First-principles data

| Crystal | Method | Remark | Result |
|---|---|---|---|
| Nb5Te4(110) deposited on GdGaO3(001) | r²SCAN+rVV10 | this method failed a lab check: work of separation | ideal work of separation 0.859 J m⁻² |
| MgF2(110) deposited on HfSiO4(100) | r²SCAN+rVV10 | - | ideal work of separation 0.749 J m⁻²; shortest nearest-neighbor distance across the interface 2.12 Å; interface dipole potential step ΔV 0.771 eV |